orthorhombic Sc3AsO7 (space group C2221, No. 20) was studied in r2SCAN, where its elastic constant (C44) equals 123 GPa, its elastic constant (C55) equals 146 GPa and its elastic constant (C66) equals 78.4 GPa.
Within r2SCAN, triclinic GaBa (space group P-1, No. 2) is found to have an elastic constant (C11) of 45.8 GPa, an elastic constant (C12) of 14.1 GPa, an elastic constant (C13) of 12.2 GPa, an elastic constant (C22) of 42.7 GPa, an elastic constant (C23) of 20.8 GPa and an elastic constant (C33) of 49.5 GPa.
SrNi2Ti2O7 (space group Fmm2) was studied in r²SCAN+U, where its elastic constant (C44) equals 87.6 GPa, its elastic constant (C55) equals 30.8 GPa and its elastic constant (C66) equals 91.7 GPa.
Within r2SCAN, monoclinic InNi2Y4Ge4 (space group C2/m, No. 12) is found to have an elastic constant (C11) of 173 GPa, an elastic constant (C12) of 68.8 GPa, an elastic constant (C13) of 37.2 GPa, an elastic constant (C22) of 175 GPa, an elastic constant (C23) of 58.6 GPa and an elastic constant (C33) of 178 GPa.
Co3Ni2Pt3 (space group Immm) was studied in r2SCAN, where its elastic constant (C44) equals 147 GPa, its elastic constant (C55) equals 126 GPa and its elastic constant (C66) equals 123 GPa.
triclinic N4H14S2O8 (space group P-1, No. 2) was studied in r²SCAN+rVV10, where its elastic constant (C24) equals 10.5 GPa, its elastic constant (C25) equals 0.8 GPa, its elastic constant (C26) equals 5.7 GPa, its elastic constant (C34) equals 0.9 GPa, its elastic constant (C35) equals 3.4 GPa and its elastic constant (C36) equals -0.5 GPa.
Within r2SCAN, monoclinic CuCaBaS3 (space group C2/m, No. 12) is found to have an elastic constant (C11) of 54.2 GPa, an elastic constant (C12) of 31.6 GPa, an elastic constant (C13) of 28.5 GPa, an elastic constant (C22) of 91.0 GPa, an elastic constant (C23) of 20.3 GPa and an elastic constant (C33) of 66.4 GPa.
La3MoC3 (space group Cmcm) was studied in r2SCAN, where its elastic constant (C11) equals 146 GPa, its elastic constant (C12) equals 67.0 GPa, its elastic constant (C13) equals 56.3 GPa, its elastic constant (C22) equals 137 GPa, its elastic constant (C23) equals 52.3 GPa and its elastic constant (C33) equals 194 GPa.
Within r2SCAN, rhombohedral Ta3CrCa3N8 (space group R-3m, No. 166) is found to have an elastic constant (C11) of 415 GPa, an elastic constant (C12) of 88.6 GPa, an elastic constant (C13) of 82.0 GPa, an elastic constant (C33) of 340 GPa, an elastic constant (C44) of 108 GPa and an elastic constant (C14) of -20.6 GPa.
monoclinic C9H9ClO3 (space group P21, No. 4) was studied in r²SCAN+rVV10, where its elastic constant (C11) equals 14.9 GPa, its elastic constant (C12) equals 6.4 GPa, its elastic constant (C13) equals 11.3 GPa, its elastic constant (C22) equals 20.3 GPa, its elastic constant (C23) equals 8.3 GPa and its elastic constant (C33) equals 25.1 GPa.
monoclinic WNb2Te6 (space group C2/m, No. 12) was studied in r²SCAN+rVV10, where its elastic constant (C44) equals 26.2 GPa, its elastic constant (C55) equals 28.1 GPa, its elastic constant (C66) equals 21.0 GPa, its elastic constant (C15) equals 13.1 GPa, its elastic constant (C25) equals 4.1 GPa and its elastic constant (C35) equals 23.4 GPa.
monoclinic Co2Sc2Si2C (space group C2/m, No. 12) was studied in r2SCAN, where its elastic constant (C44) equals 118 GPa, its elastic constant (C55) equals 84.2 GPa, its elastic constant (C66) equals 82.7 GPa, its elastic constant (C15) equals 19.2 GPa, its elastic constant (C25) equals 9.2 GPa and its elastic constant (C35) equals -0.6 GPa.
PtSnTe4 (space group P2/m) was studied in r²SCAN+rVV10, where its elastic constant (C46) equals -8.6 GPa.
Within r2SCAN, SrMg2(AsO4)2 (space group P-1) is found to have an elastic constant (C45) of -0.8 GPa, an elastic constant (C46) of -1.5 GPa and an elastic constant (C56) of 5.9 GPa.
Within r2SCAN, tetragonal Ca4As2S (space group I-42d, No. 122) is found to have an elastic constant (C11) of 105 GPa, an elastic constant (C12) of 22.4 GPa, an elastic constant (C13) of 19.9 GPa, an elastic constant (C33) of 91.8 GPa, an elastic constant (C44) of 23.3 GPa and an elastic constant (C66) of 24.8 GPa.
Within r2SCAN, tetragonal Ga7Ca2Ge (space group P-4m2, No. 115) (remark: elastically unstable) is found to have an elastic constant (C11) of 68.9 GPa, an elastic constant (C12) of 75.9 GPa, an elastic constant (C13) of 34.9 GPa, an elastic constant (C33) of 128 GPa, an elastic constant (C44) of 32.7 GPa and an elastic constant (C66) of 18.2 GPa.
Within r2SCAN, monoclinic Zn3Ni2Hf2 (space group C2/m, No. 12) is found to have an elastic constant (C11) of 209 GPa, an elastic constant (C12) of 118 GPa, an elastic constant (C13) of 98.8 GPa, an elastic constant (C22) of 212 GPa, an elastic constant (C23) of 114 GPa and an elastic constant (C33) of 211 GPa.
Within r2SCAN, double perovskite ReInSr2O6 is found to have an elastic constant (C11) of 239 GPa, an elastic constant (C12) of 137 GPa, an elastic constant (C13) of 118 GPa, an elastic constant (C22) of 237 GPa, an elastic constant (C23) of 104 GPa and an elastic constant (C33) of 266 GPa.
Within r2SCAN, antipovite (Cu5O10P2) is found to have an elastic constant (C45) of -8.9 GPa, an elastic constant (C46) of 5.7 GPa and an elastic constant (C56) of 0.7 GPa.
Within r2SCAN, tetragonal Mo2Nb3Hf (space group P4/mmm, No. 123) is found to have an elastic constant (C11) of 314 GPa, an elastic constant (C12) of 112 GPa, an elastic constant (C13) of 121 GPa, an elastic constant (C33) of 279 GPa, an elastic constant (C44) of 31.3 GPa and an elastic constant (C66) of 25.5 GPa.
cubic Au12Ge (space group Im-3, No. 204) was studied in r2SCAN, where its elastic constant (C11) equals 180 GPa, its elastic constant (C12) equals 118 GPa and its elastic constant (C44) equals 10.2 GPa.
orthorhombic KVO(PO4) (potassium vanadyl phosphate) (space group P212121, No. 19) was studied in r²SCAN+U and HSE06, where its elastic constant (C44) equals 25.4 GPa, its elastic constant (C55) equals 23.0 GPa and its elastic constant (C66) equals 24.0 GPa.
monoclinic NbOI3 (niobium oxytriiodide) (space group C2, No. 5) was studied in r²SCAN+rVV10 and r²SCAN, where its elastic constant (C46) equals 0.5 GPa.
tetragonal CuZr3 (space group P4/mmm, No. 123) was studied in r2SCAN, where its elastic constant (C11) equals 172 GPa, its elastic constant (C12) equals 54.9 GPa, its elastic constant (C13) equals 90.7 GPa, its elastic constant (C33) equals 139 GPa, its elastic constant (C44) equals 57.8 GPa and its elastic constant (C66) equals 34.5 GPa.